Simulation summary

Fe₂PtPdSiGe [P4mm], 2/2 superlattice by PBEsol+DMFT => electronic heat capacity coefficient γ 112.38 mJ/(mol K²)